Calculated properties

Formula & Symmetry & Method & Result \\
\hline
manganese(II,III) oxide & I4₁/amd & rVV10 & cell volume V 317.5 Å³; number of formula units Z 4; volume per atom 11.34 Å³ \\
cesium tetrachlorozincate & Pnma & r2SCAN+rVV10 & cell volume V (28 atoms) 897.1 Å³ \\